Calculations on K5SrTaP4 in Cc, monoclinic with r²SCAN+rVV10 yield a unit-cell volume of 1350 Å³ and a number of atoms in the cell of 44. With PET-OMat-S (machine-learned potential), we obtain for Co4InZn in P-6m2, hexagonal a unit-cell volume of 78.48 Å³ and a number of atoms in the cell of 6. Calculations on La2ScSnN in P4/mmm, tetragonal with PET-OMAD-S (machine-learned potential) yield a unit-cell volume (5 atoms) of 116.3 Å³. With rev-vdW-DF2, we obtain for HfTiPt2S8 in P2/m, monoclinic a unit-cell volume of 235.9 Å³, a number of formula units Z of 1 and a volume per atom of 19.66 Å³. Calculations on NbRhNi in I4mm, tetragonal with PET-OMat-S (machine-learned potential) yield a unit-cell volume (6 atoms) of 86.96 Å³. With SevenNet-0 (machine-learned potential), we obtain for SnWO5 in Pmn21, orthorhombic a unit-cell volume of 205.0 Å³ and a number of formula units Z of 2. Calculations on TlAlF4 in I4/mcm, tetragonal with PET-MAD-S 1.6 (machine-learned potential) yield a unit-cell volume (Z = 4) of 328.4 Å³ and a volume per atom of 13.68 Å³. With PBEsol, we obtain for Mg2LaTaSe6 in R-3 a unit-cell volume (hexagonal axes, 30 atoms) of 761.2 Å³ and a volume per atom of 25.37 Å³. With PBEsol, we obtain for KNaY4Cu2S8 in Amm2 a unit-cell volume of 685.8 Å³ and a number of atoms in the cell of 32. With r2SCAN, we obtain for Yb3Ga2As2S2 in R-3m a unit-cell volume (hexagonal axes, Z = 3) of 595.4 Å³ and a volume per atom of 22.05 Å³. Calculations on LaYPd2Ga2 in P-3m1 with vdW-DF2 yield a unit-cell volume of 140.5 Å³, a number of atoms in the cell of 6 and a volume per atom of 23.42 Å³. Calculations on MgAg2GeS4 in I-42m, tetragonal with r2SCAN yield a unit-cell volume (16 atoms) of 358.3 Å³. With r²SCAN+rVV10, we obtain for CdBeTe2 in P-4m2, tetragonal a unit-cell volume of 112.3 Å³ and a number of formula units Z of 1. With r2SCAN, we obtain for MnPd2Cu in I4/mmm, tetragonal a unit-cell volume (Z = 2) of 112.4 Å³. Calculations on GdZrTeI5 in P1 with r2SCAN yield a unit-cell volume of 344.1 Å³ and a number of formula units Z of 1. With r2SCAN, we obtain for AgUOsO6 in P21, monoclinic a unit-cell volume (18 atoms) of 247.5 Å³. Calculations on rock-salt BaS in Fm-3m with LDA yield a unit-cell volume of 247.1 Å³ and a number of atoms in the cell of 8. Calculations on NbCrP in P-62m, hexagonal with PBEsol yield a unit-cell volume of 117.5 Å³ and a number of formula units Z of 3. With PBEsol, we obtain for Mn2NiZn in P4/mmm a unit-cell volume (4 atoms) of 49.23 Å³. Calculations on TiReS2Se2 in P-6m2, hexagonal with LDA yield a unit-cell volume (6 atoms) of 111.2 Å³ and a volume per atom of 18.53 Å³. Calculations on Ca2SbI in R-3m, rhombohedral with PET-OMAD-S (machine-learned potential) yield a unit-cell volume (hexagonal axes) of 399.9 Å³, a number of formula units Z of 3 and a volume per atom of 33.32 Å³. With r2SCAN, we obtain for sulvanite Cu3NbSe4 in P-43m, cubic a unit-cell volume (8 atoms) of 181.3 Å³. Calculations on Fe3Ni12Zn in P4/mmm, tetragonal with r2SCAN yield a unit-cell volume of 173.9 Å³, a number of atoms in the cell of 16 and a volume per atom of 10.87 Å³. Calculations on SrSb in P-62m with PBEsol yield a unit-cell volume of 431.7 Å³ and a number of formula units Z of 6. With MACE-MPA-0 (machine-learned potential), we obtain for Sr2CaB6O12 in R-3, rhombohedral a unit-cell volume (hexagonal axes) of 765.9 Å³, a number of formula units Z of 3 and a volume per atom of 12.16 Å³. Calculations on Fe2CoNi in P4/mmm, tetragonal with EAM (force field) yield a unit-cell volume (4 atoms) of 45.48 Å³. With optB88-vdW, we obtain for ScCuTi2O6 in I-42m, tetragonal a unit-cell volume (Z = 2) of 213.4 Å³. With HSE06+D3, we obtain for Ge2As2TeSe4 in P-3m1, trigonal a unit-cell volume of 199.3 Å³ and a number of formula units Z of 1. With PBEsol, we obtain for SiSnO4 in Cmmm a unit-cell volume (12 atoms) of 119.4 Å³. With revPBE, we obtain for rutile HfO2 in P42/mnm, tetragonal a unit-cell volume (Z = 2) of 78.51 Å³. With r2SCAN, we obtain for double perovskite Ba2ZnMoO6 a unit-cell volume (Z = 4) of 534.9 Å³ and a volume per atom of 13.37 Å³. Calculations on BaNiF6 in R-3m with SevenNet-0+D3(BJ) (machine-learned potential) yield a unit-cell volume (hexagonal axes) of 332.3 Å³ and a number of formula units Z of 3.